Calculated properties

Formula & Space group & Functional & Lightness in the CIE L*a*b* color space & a* value & b* coordinate in CIELAB colour space & Chroma (C*$_{ab}$) \\
\hline
La$_4$Cu$_3$In & Pmm2 & r2SCAN & 81 & -3 & 9 & 10 \\
Ag$_5$AtF$_4$ & C2/m & r2SCAN & 53 & 2 & -6 & 6 \\
LuMo$_6$Se$_8$ & R$\bar{3}$ & r2SCAN & 73 & 2 & 3 & 4 \\
Sr$_2$CaAl$_2$Sb$_4$ & C2/m & r2SCAN+rVV10 & 69 & 1 & -3 & 3 \\
SrZn2In2 & I4/mmm & r2SCAN & 80 & 4 & 1 & 4 \\
Sr$_3$Pt$_8$Au & R3m & r2SCAN & 80 & 1 & 5 & 5 \\
Ba$_2$RhPtIn$_6$ & Immm & r2SCAN & 81 & -2 & 2 & 3 \\
Mg$_6$Au$_5$In & Immm & r2SCAN & 95 & 0.00 & 0.00 & 0.00 \\
Bi$_3$Te & Pmm2 & r2SCAN+rVV10 & 95 & 1 & -1 & 1 \\
NbPdAl & Cmcm & r2SCAN & 77 & 3 & 3 & 4 \\
Y2NiIrAl4 & Amm2 & r2SCAN & 77 & 1 & 2 & 2 \\
hcp silver & - & r2SCAN & 97 & 0.00 & 2 & 2 \\